Ca2RuSn2 [C2/m] was studied in r2SCAN, where its energy above hull equals 83 meV/atom, its cohesive energy equals 3.91 eV/atom, its states at Fermi level equals 0.66 per eV per atom, its unenhanced Sommerfeld coefficient equals 7.80 mJ/(mol K²), its density equals 5.41 g/cm³ and its formation energy with spin-orbit coupling equals -0.518 eV/atom.
Within r2SCAN, Fe2BeP [Fm-3m] is found to have an energy above hull of 118 meV/atom, a cohesive energy of 4.33 eV/atom, a states at Fermi level of 0.62 per eV per atom, an unenhanced Sommerfeld coefficient of 5.88 mJ/(mol K²) and a density of 6.99 g/cm³.
Within r2SCAN+rVV10, AgPbSn2Br8 [P2/m] is found to have an energy above hull of 76 meV/atom, a cohesive energy of 2.82 eV/atom, a states at Fermi level of 0.26 per eV per atom, an unenhanced Sommerfeld coefficient of 7.3 mJ/(mol K²), a density of 5.03 g/cm³ and a formation energy with spin-orbit coupling of -0.705 eV/atom.
Within r2SCAN+rVV10, La3AlSe2 [Immm] is found to have an energy above hull of 79 meV/atom, a cohesive energy of 5.23 eV/atom, a states at Fermi level of 0.34 per eV per atom, an unenhanced Sommerfeld coefficient of 4.74 mJ/(mol K²) and a density of 5.61 g/cm³.
Within r2SCAN, BaMgPt2Si2 [P-3m1] is found to have an energy above hull of 53 meV/atom, a cohesive energy of 4.95 eV/atom, a states at Fermi level of 0.41 per eV per atom, an unenhanced Sommerfeld coefficient of 5.82 mJ/(mol K²), a density of 8.22 g/cm³ and a formation energy with spin-orbit coupling of -0.856 eV/atom.
ScZr3C2S2 [P3m1] was studied in r2SCAN, where its energy above hull equals 21 meV/atom, its cohesive energy equals 6.82 eV/atom, its states at Fermi level equals 0.38 per eV per atom, its unenhanced Sommerfeld coefficient equals 7.20 mJ/(mol K²) and its density equals 5.46 g/cm³.
Within r2SCAN, MgIn [P4/mmm] is found to have an energy above hull of 0.0 meV/atom, a cohesive energy of 2.19 eV/atom, a states at Fermi level of 0.35 per eV per atom, an unenhanced Sommerfeld coefficient of 1.68 mJ/(mol K²) and a density of 5.09 g/cm³.
Within r2SCAN, La2AgAu3Al4 [P-4m2] is found to have an energy above hull of 0.0 meV/atom, a cohesive energy of 4.28 eV/atom, a states at Fermi level of 0.55 per eV per atom, an unenhanced Sommerfeld coefficient of 12.9 mJ/(mol K²), a density of 8.63 g/cm³ and a formation energy with spin-orbit coupling of -0.770 eV/atom.